Crystal & Space group & Method & Unit cell volume [Å³] & Number of atoms in the cell & Volume per atom [Å³] \\
\hline
RbKH2 & P4/mmm, no. 123 & PET-OMAD-S (machine-learned potential) & 96.67 & 4 & 24.17 \\